DFT results

## monoclinic HfGaF₇ (P2₁/c)
r2SCAN meta-GGA results
net magnetic moment: 0.0 μB/atom

## rhombohedral Al₁₀ZnO₁₆ (R3m)
r2SCAN meta-GGA results
electronic permittivity: 3.04
ionic permittivity: 5.42
refractive index: 1.74
birefringence: 0.015
reflectance below the gap: 0.073
electronic polarisability: 24.2 Å³ per formula unit

## trigonal Mo₄Nb₇Hf (P3̄m1)
r2SCAN meta-GGA results
phonon-limited resistivity at 300 K along the best direction in r2SCAN: 22.49 μΩ cm
ratio of the highest to the lowest resistivity by direction in r2SCAN: 1.13
phonon-limited resistivity at 77 K by Ziman's formula in r2SCAN: 3.52 μΩ cm
rise of the phonon-limited resistivity with temperature at 300 K in r2SCAN: 0.363 % per K
Drude lifetime of the electrons at 300 K in r2SCAN: 5.6 fs
plasma energy in r2SCAN: 6.13 eV

## tetragonal GaAgLa₂ (P4/mmm)
r2SCAN meta-GGA results
states at the Fermi level: 0.61 per eV per atom

## monoclinic CuLa₂Si₂ (C2/m)
r2SCAN meta-GGA results
elastic constant (C11): 118 GPa
elastic constant (C12): 31.8 GPa
elastic constant (C13): 35.2 GPa
elastic constant (C22): 100 GPa
elastic constant (C23): 30.6 GPa
elastic constant (C33): 136 GPa

## LaYAl2 (P4/mmm), (110) surface, 15.5 Å film
DFT (PBEsol) results
work function: 3.0 eV

## hexagonal SnIrLu (P6̄2m)
r2SCAN meta-GGA results
interband ε2 (0.5 eV): 54
interband ε2 (0.75 eV): 29
interband ε2 (1 eV): 16
interband ε2 (1.25 eV): 14
interband ε2 (1.5 eV): 15
interband ε2 (2 eV): 9.8

## PbVWO6 (C2)
r²SCAN+U results
energy above hull: 43 meV/atom
density: 7.27 g/cm³

## tetragonal PtCoLaSi₂ (P4/nmm)
DFT-LDA results
net magnetic moment: 0.1 μB/atom

## Mg4Pd2GaAl (P-6m2)
PET-OMat-S (machine-learned potential) results
lowest optical phonon at the zone centre (negative if imaginary): 79.07 cm⁻¹

## cubic InCo₄CuSe₈ (F4̄3m)
r2SCAN meta-GGA results
electron Frohlich coupling: 0.051
electron polaron binding: 1.0 meV
electron polaron mass: 0.62 m_e
hole Frohlich coupling: 0.085
hole polaron binding: 1.7 meV
hole polaron mass: 3.0 m_e

## P63/mmc Ti2GaC(0001) on Fm-3m Al(111)
r²SCAN+rVV10 results
work of separation: 3.70 J/m²
shortest distance across: 2.63 Å
contact potential: 0.717 eV

## orthorhombic lithium magnesium nitride
r2SCAN meta-GGA results
mean lattice thermal conductivity at 300 K: 9.866 W/(m K)
mean lattice thermal conductivity at 300 K with a single isotope of each element: 10.03 W/(m K)

## rhombohedral CrMn₃Te₈ (R3̄m)
r²SCAN+rVV10 results
net magnetic moment: 1.0 μB/atom

## tetragonal AuCsO (I4/mmm)
HSE06 hybrid DFT results
bulk modulus: 24 GPa

## triclinic Sn₂CrF₆ (P1̄)
HSE06 hybrid DFT results
calculated band gap: 4.1 eV